Computed values

Calculations on KMnHO in Cc, no. 9 with r2SCAN+rVV10 yield a volume of the unit cell of 242.6 Å³, a number of formula units Z of 4 and a volume per atom of 15.16 Å³. Calculations on Fe$_4$N in Pm$\bar{3}$m, no. 221 with r²SCAN (remark: doubtful) yield a conventional cell volume (Z = 1) of 54.77 Å³. With r2SCAN-L, we obtain for Cu$_2$SiS$_3$ in Cmc2$_1$, no. 36 a volume of the conventional unit cell (Z = 4) of 420.9 Å³. With PBE+D3(BJ), we obtain for Hf2S3Se in P3m1 a cell volume of 270.1 Å³ and a number of formula units Z of 2. Calculations on ZrSnS$_2$Se$_2$ in Pm, no. 6 with MACE-MPA-0+D3(BJ) (machine-learned potential) yield a volume of the conventional unit cell of 144.1 Å³, a number of formula units Z of 1 and a volume per atom of 24.02 Å³. With r2SCAN+rVV10, we obtain for In$_7$Se$_{10}$ in R32, no. 155 a unit cell volume (hexagonal axes, Z = 6) of 3007 Å³. Calculations on V$_2$SeS in Pmmn, no. 59 with PBEsol yield a unit cell volume of 113.3 Å³, a number of formula units Z of 2 and a volume per atom of 14.16 Å³. Calculations on KNaMo$_2$O$_4$ in C2/m, no. 12 with r2SCAN+U yield a volume of the conventional unit cell of 206.1 Å³ and a number of formula units Z of 2.